Computed values

Q: What does DFT-HSE06 give for positive charge carriers (holes) in tetragonal TbAgSe2 (space group I41md)?
A: The maximum PF/τ at 300 K is 18 ×10¹⁰ W/(m K² s), the maximum PF/τ at 600 K is 37 ×10¹⁰ W/(m K² s) and the maximum PF/τ at 900 K is 54 ×10¹⁰ W/(m K² s).

Q: What does r2SCAN+U give for monoclinic CoB2O4 (space group C2/c)?
A: The specific heat at constant volume at 298 K is 0.658 J/(g K).

Q: What does rev-vdW-DF2 give for NbRu5CoAl5 (space group I-4m2) (at 12 GPa)?
A: The electronic density of states near the Fermi level (within about 0.4 eV) is 0.538 states/eV per atom.

Task: estimate the DFT-r2SCAN result for Y8Te (space group P-62m).
Answer: bulk modulus B 44 GPa

Task: estimate the r2SCAN+rVV10 result for a random mixed crystal of Hf0.9Zr0.1Se3 (space group P21/m).
Answer: mixing energy 0.0 meV/atom, enthalpic interaction parameter 0.000 eV per shared site, crystallographic density Dx 7.13 g/cm3 and relative volume of mixing ΔV_mix/V_Vegard 0.1 %

Task: estimate the DFT-HSE06 result for Li3MnTeO6 (space group C2).
Answer: largest sphere-integrated Mn moment magnitude 3.32 Bohr magnetons

Task: estimate the DFT-r2SCAN result for cubic VFeIrAl (space group F-43m).
Answer: real permittivity ε′ at 633 nm 5.6 and imaginary permittivity ε″ at 633 nm 27

Q: What does r2SCAN with spin–orbit coupling give for positive charge carriers (holes) in tetragonal MgZn2BeO4 (space group I-42m)?
A: The maximum PF/τ at 300 K is 14 ×10¹⁰ W/(m K² s), the maximum PF/τ at 600 K is 41 ×10¹⁰ W/(m K² s) and the maximum PF/τ at 900 K is 57 ×10¹⁰ W/(m K² s).